First-principles data

At the r2SCAN+rVV10 level, AuTeSe [P3m1] shows a number of 4p electrons per selenium atom in filled states of 4.4 and an occupied Se 4p band center relative to the Fermi level of -3.63 eV.
At the LDA level, CoYLa [Immm] (remark: doubtful: the average over energy may be far from the value at the Fermi level itself, and can even change the other way) shows a DOS within ~0.2 eV of EF of 0.949 states/eV per atom.